{"formula": "monoclinic IrF5", "sg": "C2/c, #15", "xc": "r2SCAN+rVV10", "sizes of spin moments (with spin-orbit coupling, Ir) [μB]": 0.72}
{"formula": "cubic GaP(110) covered by tetragonal ZnSnP2(110)", "xc": "r2SCAN+rVV10", "work of separation [J/m²]": 2.00, "shortest distance across [Å]": 2.33, "interface dipole [eV]": -0.05}